First-principles data

Crystal & Space group & System & Theory & Remark & Result \\
\hline
hexagonal Pt2Si3(0001)/cubic GaSb(110) stack & - & - & r2SCAN+rVV10 & this method failed a lab check: work of separation & work of separation 1.36 J/m² \\
1L-MgI2/1L-PbI2 & - & - & r2SCAN+rVV10 with HSE06 band edges & - & electron barrier from the lower sheet into the upper 1.78 eV \\
Cd2SeS & I-42d & (110) surface, ending in Cd2SeS over Cd2SeS & r2SCAN+rVV10 & - & surface energy 0.52 J/m2 \\
α-Al2O3 & R-3c & F(O)-Zr(Al) associate & HSE & - & binding energy (positive if they attract) (Fermi level at the valence band's top) -0.50 eV; binding energy (positive if they attract) (Fermi level at mid-gap) -0.50 eV; binding energy (positive if they attract) (between neutral defects) 1.75 eV \\
double perovskite Ba2MnO6W & Fm-3m & - & r²SCAN & - & mean linear thermal expansion at 300 K in the full quasi-harmonic approximation by r2SCAN 10.5 10⁻⁶/K; share of the positive part of the expansion at 300 K that modes with a negative Grüneisen parameter cancel, by r2SCAN 0.00 % \\
In3Mg2Zn & Cm & - & r²SCAN & - & interband ε2 (3 eV) 6.4; interband ε2 (5 eV) 1.2 \\
Ge3Ir2(11-20) slab & R-3c & - & r²SCAN & - & surface energy 1.21 J/m2 \\
InO6RuSr2 & P21/c & - & r²SCAN & - & quadrupole coupling size (In) 13.5 MHz; highest NQR line (In) 2.20 MHz; field gradient Vzz (Ru) -0.38 ×10²¹ V/m²; field gradient's asymmetry (Ru) 0.83; quadrupole coupling size (Ru) 4.27 MHz; highest NQR line (Ru) 1.16 MHz \\
ClCrS & Pmmn & - & PBEsol+SOC & - & net moment 1.00 μB/atom \\
cubic ZrMo2(111)/cubic LaNi2(111) stack & - & - & r2SCAN+rVV10 & - & work of separation 4.11 J/m²; shortest distance across 2.70 Å; contact potential -0.582 eV \\
Ge2Si5Sn7 & R3m & - & BEEF-vdW & - & theoretical band gap 0.00 eV \\
Ag3Br8Ru & C222 & - & HSE & - & theoretical band gap 0.00 eV \\